* In₅Y₆Li [Cmmm]: r²SCAN occupation n_4d per Y atom 2.1, centre of gravity of the occupied Y 4d states with respect to the Fermi energy -1.76 eV, occupation n_5s per In atom 1.2, centre of gravity of the occupied In 5s states with respect to the Fermi energy -5.85 eV, occupation n_5p per In atom 2.4, centre of gravity of the occupied In 5p states with respect to the Fermi energy -1.97 eV
* SnNa₄O₃ [Cc]: r²SCAN V_zz at the Sn nucleus -17.1 ×10²¹ V/m², asymmetry parameter η of the Sn EFG tensor 0.18
* NbLiCs₂S₄ [P1̄], 300 K: r2SCAN+rVV10 lattice thermal conductivity κ_L in the a direction 0.70 W m⁻¹ K⁻¹, phonon thermal conductivity along b 0.57 W m⁻¹ K⁻¹, c-axis lattice thermal conductivity 0.52 W m⁻¹ K⁻¹
* 3C-SiC [F-43m], vacancy of C next to interstitial H: r²SCAN charge-state transition level (+1/0) referenced to the VBM 1.62 eV
* CaSr₃O₄ [Pm3̄m], CB electrons: HSE06 with spin–orbit coupling Seebeck coefficient S at T = 900 K and doping concentration 1e+18 cm⁻³ -662 μV K⁻¹, Seebeck coefficient S at T = 900 K and doping concentration 1e+19 cm⁻³ -464 μV K⁻¹, Seebeck coefficient S at T = 900 K and doping concentration 1e+20 cm⁻³ -269 μV K⁻¹, Seebeck coefficient S at T = 900 K and doping concentration 1e+21 cm⁻³ -102 μV K⁻¹
* Hg₂Sr [Imma]: r²SCAN absorption cross section per unit volume of a small sphere in water from 400 to 700 nm 26 μm²/μm³, absorption cross section per unit volume of a small sphere in water from 700 to 1350 nm 6.5 μm²/μm³
* Cs2Co(CO3)2 [C2/m]: r2SCAN+U+rVV10 mean atomic volume 15 Å³/atom
* Nb3Ru [Fm-3m], at 10 GPa: CHGNet 0.3.0 (machine-learned potential) mean atomic volume 16 Å³/atom